{"formula": "rutile SnO2", "sg": "P4_2/mnm, no. 136", "xc": "mBEEF", "cell volume V [Å³]": 72.92, "number of atoms in the cell": 6, "volume per atom [Å³]": 12.15}